Calculated properties

Compound, Symmetry, Method, Cell volume V [Å³], Number of atoms in the cell
Pb2Si, P3m1, WC, 198.3, 6